[r²SCAN+rVV10] Eu6N3Br2F (space group P-3m1) (remark: the magnetic order is undecided): magnetic moment per formula unit = 13.99 μB
[DFT (r2SCAN)] tetragonal Al1 C1 Cr1 Ni2 (space group P4/mmm) (remark: another spin order may be lower): magnetic moment per formula unit = 1.31 μB
[DFT (PBE)] hexagonal Co3 Ge2 Si1 Ti3 (space group P-6) (remark: another spin order may be lower): magnetic moment per formula unit = 0.52 μB
[DFT (r2SCAN)] orthorhombic Mn2 Pd3 Pt7 (space group Fmmm): magnetic moment per formula unit = 0.00 μB
[DFT (r2SCAN)] cubic Ca16 N34 Si17 (space group F-43m): magnetic moment per formula unit = 1.35 μB
[DFT (r2SCAN)] orthorhombic Al4 In1 Rh6 Sn1 (space group Immm): magnetic moment per formula unit = 0.00 μB
[DFT (r2SCAN)] YScFe2CoIr (space group Cm): magnetic moment per formula unit = 5.92 μB
[DFT (r2SCAN)] hexagonal Cu1 O2 Zr4 (space group P6_3/mmc): magnetic moment per formula unit = 0.00 μB
[DFT (PBE)] LaMnO3 (space group Pm-3m): magnetic moment per formula unit = 3.64 μB
[r²SCAN+U+rVV10] CuFe2O2F4 (space group P42/mnm): magnetic moment per formula unit = 0.00 μB
[r²SCANh] tetragonal O6 Pb2 Te1 Ti1 (space group P4mm): magnetic moment per formula unit = 0.00 μB
[hybrid DFT (HSE06)] trigonal Ge1 Sn1 V1 (space group P3_212) (remark: another spin order may be lower): magnetic moment per formula unit = 1.00 μB
[DFT (r2SCAN)] monoclinic Eu1 K1 O3 Pd1 (space group C2/m): magnetic moment per formula unit = 6.0 μB
[r²SCAN+U] orthorhombic Fe1 O5 Y2 (space group Pnma): magnetic moment per formula unit = 4.0 μB
[DFT (r2SCAN)] monoclinic La5 O12 Re2 (space group C2/m): magnetic moment per formula unit = 0.00 μB
[DFT (r2SCAN)] tetragonal Fe7 Ni3 (space group P4/mmm): magnetic moment per formula unit = 21.41 μB
[DFT (PBE)] orthorhombic Bi1 Eu1 Ir1 (space group Pnma): magnetic moment per formula unit = 0.00 μB
[DFT (r2SCAN)] rhombohedral B5 Be1 Ta3 (space group R32): magnetic moment per formula unit = 0.00 μB
[r²SCAN+rVV10] monoclinic Ag1 Cl6 Sn1 (space group C2/m): magnetic moment per formula unit = 0.00 μB
[DFT (r2SCAN)] tetragonal Co1 Mo8 (space group I4/mmm) (remark: another spin order may be lower): magnetic moment per formula unit = 2.72 μB
[DFT (r2SCAN)] triclinic Ca3 O12 Ta2 Zr2 (space group P-1): magnetic moment per formula unit = 0.00 μB
[DFT (r2SCAN)] tetragonal Ir3 Na1 Si3 Y1 (space group P4/nmm): magnetic moment per formula unit = 0.00 μB
[vdW-DF-cx] rock-salt europium monosulfide: magnetic moment per formula unit = 6.9 μB
[hybrid DFT (HSE06)] orthorhombic Al2 Ge1 O5 (space group Cmcm): magnetic moment per formula unit = 0.00 μB
[PBE+D3(BJ)] trigonal Re2 S3 Te1 (space group P3m1): magnetic moment per formula unit = 0.41 μB
[DFT (r2SCAN)] hexagonal N2 Ta1 Ti1 (space group P6_3/mmc): magnetic moment per formula unit = 0.43 μB
[HSEsol] Ca2Co2O5 (space group Ima2) (remark: not the ground state): magnetic moment per formula unit = 6.00 μB
[r²SCAN+U] Cu3NiO6 (space group C2/m): magnetic moment per formula unit = 1.0 μB
[DFT (PBEsol)] LiTi2Co2Rh4InSn2 (space group I4/mmm): magnetic moment per formula unit = 1.91 μB
[DFT (r2SCAN)] cubic Li3 Sn1 (space group Fm-3m): magnetic moment per formula unit = 0.00 μB
[MGGAC] monoclinic O6 Ru1 Sc1 Sr2 (space group C2/m) (remark: other calculations of this phase find no net moment): magnetic moment per formula unit = 3.0 μB
[DFT (r2SCAN)] triclinic B1 Li1 O3 Pb1 (space group P-1): magnetic moment per formula unit = 0.00 μB